Formula; Space group; Case; Functional; Remark; Result; experiment
CdBr2; P-3m1; -; PBE+D3(BJ); -; formation energy from the elements -1.07 eV/atom; CdBr2 (hexagonal): formation enthalpy -315.3 kJ/mol, or -1.089 eV/atom (298 K)
ZrVSe2; P21/m; -; DFT (r2SCAN); -; bulk modulus K 94 GPa; -
Ba(SCN)Cl; P21/m; -; hybrid DFT (HSE06); -; total (electronic + ionic) dielectric constant 7.5; -
RbV2Se2F; P4/mmm; -; DFT (r2SCAN); -; "largest atomic magnetic moment 2.06 μ_B; saturation magnetisation μ_0M_s 0.00 T; FM stabilisation energy against the most favourable competing order -339 meV per magnetic atom"; -
NaRhO2; R-3m; temperature: 300; Boltzmann equation in PET-MAD, on a structure that the potential relaxed and DFT didn't; -; "average κL at room temperature (MLIP, BTE) 37.27 W/(m K); lattice thermal conductivity along the most conductive direction at room temperature from the Boltzmann transport equation with a machine-learned potential 50.77 W/(m K); lowest principal lattice thermal conductivity (LTC) at room temperature from a phonon BTE calculation with a machine learning potential (MLP) 10.27 W/(m K); ratio of κL along the most conductive direction to that along the least conductive at room temperature (Boltzmann transport, ML interatomic potential) 4.95; average isotopically pure lattice thermal conductivity at room temperature (BTE, machine-learning potential) 37.29 W/(m K); mode-averaged relative phonon linewidth ⟨Γ/ω⟩ (MLFF + BTE, 300 K) 1.2 %"; -
CuMnSeI; P4/nmm; -; DFT (r2SCAN); -; "volumetric mass density 5.08 g/cm3; cohesive energy 3.27 eV/atom"; -
BiThUN2; P4/nmm; -; DFT (r2SCAN); -; "volumetric mass density 10.92 g/cm3; cohesive energy 6.21 eV/atom; density of states at the Fermi level 0.50 per eV per atom"; -
Sc2CoNi3Sn2; Pn-3m; -; DFT (PBEsol); -; formation energy from the elements -0.55 eV/atom; -
MgBeTe2; Pna21; -; r2SCAN with spin-orbit coupling; -; "Rashba parameter at the conduction band minimum (r2SCAN) 0.12 eV Å; proportion of conduction band edge spin polarization along one axis, r2SCAN meta-GGA 100 %; r²SCAN-calculated overall uniaxial share of spin polarisation at the conduction band edge 100 %; valley splitting at the valence band maximum (r2SCAN) 0.000 meV"; -
Y3Ni3Sb2Te; Imm2; -; DFT (PBE); -; magnetization M 0.00 μ_B/atom; -
TcN2Cl4; I4/m; -; r2SCAN+rVV10; -; "largest atomic magnetic moment 1.29 μ_B; saturation magnetisation μ_0M_s 0.00 T; FM stabilisation energy against the most favourable competing order -40 meV per magnetic atom"; -
KNaMgO2; C2/c; -; DFT (r2SCAN); -; "volumetric mass density 2.60 g/cm3; energy above the lowest-energy combination of other phases 8 meV/atom; cohesive energy 3.81 eV/atom"; -
SrGaSi; P-6m2; -; r2SCAN+rVV10; -; "volumetric mass density 4.35 g/cm3; energy above the lowest-energy combination of other phases -7 meV/atom; cohesive energy 3.83 eV/atom; density of states at the Fermi level 0.32 per eV per atom"; -
RbSr3AuO6; R-3c; -; a learned potential, which relaxed it where DFT didn't; -; "MLFF-relaxed volume 15.42 Å³ per atom; ML-potential formation energy at its own relaxed geometry -1.991 eV/atom; energy relative to competing phases after MLIP-only relaxation 63 meV/atom"; -
ThNF; R-3m; -; hybrid DFT (HSE06); -; magnetization M 0.00 μ_B/atom; -
Mn9Be5Si13; I4mm; double counting: fixed, kelvin: 1200; PBEsol+DMFT at 1200 K with a fixed double counting; -; percentage of magnetic-ion-derived states at the poorer edge of the DMFT gap Eg, reported as 0 if Eg is zero or set by a wide band 0.0 %; -
Tl2Cu2HfTe4; P42/mcm; -; r2SCAN+rVV10; -; mean atomic volume 29.1 Å³ per atom; -
half-Heusler MgNiBi; -; -; DFT (PBE); -; "volumetric mass density 7.84 g/cm3; energy above the lowest-energy combination of other phases -36 meV/atom; cohesive energy 3.14 eV/atom; density of states at the Fermi level 0.49 per eV per atom"; -
trigonal Li2ZrF6; -; -; hybrid DFT (HSE06); -; "computed Eg (direct) 9.23 eV; volumetric mass density 3.62 g/cm3; energy above the lowest-energy combination of other phases -16 meV/atom"; -
PdIn2I8; C2/m; -; rev-vdW-DF2; -; computed energy band gap 0.98 eV; -
Au2Sn; Pnma; -; DFT (r2SCAN); -; magnetization M 0.00 μ_B/atom; -
Nb3AlB5; P-62m; wavelength: 633, thickness: 10; r2SCAN, for the best-conducting or the mean polarisation; -; lowest plasmon energy (best-conducting or mean polarization) 22.32 eV; -
InScN2; P3m1; -2% uniaxial strain along [1-100]; DFT (PBEsol); -; total (electronic + ionic) dielectric constant 12.9; -
orthorhombic BaTiO3; -; (100)-plane biaxial strain: +1.2%; revPBE; -; lowest ω_opt(Γ) (< 0 if imaginary) 126.4 cm⁻¹; -
Cu4Mn7O16; P2/m; -; DFT (r2SCAN); -; magnetization M 0.78 μ_B/atom; -
NiTh2N3; Immm; -; DFT (r2SCAN); the magnetic order is undecided; magnetization M 0.00 μ_B/atom; -
ScHgH; P4/nmm; -; DFT (PBEsol); -; "volumetric mass density 9.36 g/cm3; density of states at the Fermi level 0.62 per eV per atom"; -
Mg3PoS2; Cmc21; -; DFT (r2SCAN); -; computed Eg (direct) 2.75 eV; -
Zn4S3Se; P-43m; -; DFT (PBEsol); -; "lowest ω_opt(Γ) (< 0 if imaginary) 83.56 cm⁻¹; average lattice thermal conductivity at room temperature 20.84 W/(m K); mean κ_lat of the monoisotopic crystal at room temperature 22.23 W/(m K)"; -
ordered KNa1.5Li0.5Bi; Pn-3m; -; DFT (PBE); -; "volumetric mass density 3.94 g/cm3; energy above the lowest-energy combination of other phases 32 meV/atom; cohesive energy 1.85 eV/atom; density of states at the Fermi level 0.002 per eV per atom"; -
LiRh6Be3Si; P-6m2; -; DFT (r2SCAN); -; mean atomic volume 12.8 Å³ per atom; -
TiRuAgAl; I-4m2; -; DFT (PBEsol); without LO-TO splitting; highest phonon wavenumber at q = 0 (without LO–TO splitting) 323 cm⁻¹; -